DFT results

rock-salt HgTe was studied in DFT (LDA), where its conventional cell volume (8 atoms) equals 213.7 Å³. monoclinic NaH₂PO₄ [No. 14] was studied in DFT-r2SCAN, where its conventional cell volume equals 665.0 Å³ and its number of formula units Z equals 8. tetragonal CdSnPbS₃ [No. 107] was studied in PET-OMAD-S (machine-learned potential), where its conventional cell volume equals 279.3 Å³ and its number of atoms in the cell equals 12. Within DFT-r2SCAN, orthorhombic Al₅NiMg [No. 63] is found to have a conventional cell volume of 907.8 Å³ and a number of atoms in the cell of 56. Within DFT-PBEsol, rhombohedral Rh₄P₄Se₃S [No. 146] is found to have a conventional cell volume (hexagonal axes) of 571.1 Å³ and a number of formula units Z of 3. Within DFT-PBEsol, orthorhombic TaScLi₂ [No. 25] is found to have a conventional cell volume of 74.58 Å³ and a number of atoms in the cell of 4. InGaNAs [R3m] was studied in PET-OMat-S (machine-learned potential), where its conventional cell volume (hexagonal axes) equals 234.1 Å³ and its number of formula units Z equals 3. Zr4Co3RuSi4 [P-1] was studied in SevenNet-l3i5 (machine-learned potential), where its conventional cell volume equals 183.5 Å³ and its number of formula units Z equals 1. Within DFT-r2SCAN, triclinic MgSiO₃ [No. 2] is found to have a conventional cell volume of 322.8 Å³ and a number of formula units Z of 6. orthorhombic TiZrPb₂O₆ [No. 25] was studied in SevenNet-l3i5 (machine-learned potential), where its conventional cell volume equals 140.9 Å³ and its number of atoms in the cell equals 10. Within DFT-PBEsol, orthorhombic WVSe₄ [No. 65] is found to have a conventional cell volume of 243.7 Å³ and a number of formula units Z of 2. Within r2SCAN+rVV10, ThZrCl8 [I-4m2] is found to have a conventional cell volume of 496.0 Å³ and a number of atoms in the cell of 20. tetragonal TaSc [No. 123] was studied in DFT-PBEsol, where its conventional cell volume (Z = 1) equals 38.92 Å³. Within r2SCAN+U+rVV10, monoclinic Mn₂TlLiCl₆ [No. 15] is found to have a conventional cell volume (40 atoms) of 1093 Å³. rhombohedral Ga₄InPAs₄ [No. 160] was studied in r2SCAN+SOC, where its conventional cell volume (hexagonal axes) equals 700.2 Å³ and its number of formula units Z equals 3. Within DFT-PBEsol, rhombohedral TaRuNi₂O₆ [No. 146] is found to have a conventional cell volume (hexagonal axes, 30 atoms) of 307.2 Å³. Within r2SCAN+rVV10, RbTlSiSe3 [C2/m] is found to have a conventional cell volume (24 atoms) of 737.0 Å³ and a volume per atom of 30.71 Å³. Within DFT-PBE, cubic CaF₂ [No. 225] is found to have a conventional cell volume (Z = 4) of 167.1 Å³. Nb2WCN2 [P3m1] was studied in DFT-PBE, where its conventional cell volume equals 64.81 Å³ and its number of atoms in the cell equals 6. rhombohedral ZnHgSSe [No. 160] was studied in PET-OMAD-S (machine-learned potential), where its conventional cell volume (hexagonal axes) equals 284.2 Å³ and its number of formula units Z equals 3. PdAg2 [P-3m1] was studied in DFT-r2SCAN, where its conventional cell volume equals 49.05 Å³ and its number of atoms in the cell equals 3. monoclinic Pb₂Sr₃Ba₃SbGe₃ [No. 5] was studied in rev-vdW-DF2, where its conventional cell volume equals 862.4 Å³ and its number of atoms in the cell equals 24. Within vdW-DF2, orthorhombic Sn₃HgCs₂S₈ [No. 19] is found to have a conventional cell volume (Z = 4) of 1900 Å³. tetragonal Pd₂SrKH₄ [No. 123] was studied in DFT-r2SCAN, where its conventional cell volume equals 112.4 Å³ and its number of atoms in the cell equals 8.